Calculated properties

r2SCAN predicts that CuNiHfSi2 [I-4m2, no. 119] has an a-axis plasma energy of 4.4 eV and a c-axis plasma frequency of 4.3 eV.
r2SCAN predicts that D022-Ga3Ti has an unscreened plasma frequency of 4.8 eV, an RMS Fermi speed of 0.65 ×10⁶ m/s, an electronic density of states N(E_F) for both spin directions of 0.32 per eV per atom, an electron–phonon coupling constant λ of 0.23, a λ_tr of 0.25 and a phonon energy at 50% of the integrated transport EPC strength λ_tr of 19 meV.
r2SCAN gives B2 AgMg [Pm-3m, no. 221] an unscreened plasma frequency of 8.6 eV, an RMS Fermi speed of 1.38 ×10⁶ m/s, an electronic density of states N(E_F) for both spin directions of 0.27 per eV per atom, an electron–phonon coupling constant λ of 0.24, a λ_tr of 0.25 and a phonon energy at 50% of the integrated transport EPC strength λ_tr of 9.5 meV.
r2SCAN gives Heusler AlTiNi2 an unscreened plasma frequency of 4.4 eV, an RMS Fermi speed of 0.33 ×10⁶ m/s, an ω_log of 14 meV, a λ-weighted rms phonon frequency √⟨ω²⟩ of 17 meV, a λ⟨ω²⟩ of 180 meV² and a phonon energy at 50% of the integrated e-ph coupling strength λ of 14 meV.